With r²SCAN, we obtain for Li2Ti3O6 (space group P-1) a density of 3.96 g/cm³, an E_coh of 6.12 eV/atom and a density of states at the Fermi level of 0.165 per eV per atom.